Calculated properties

Cr3Si [Pm-3n] | vdW-DF-cx | total spin moment per formula unit 0.00 μB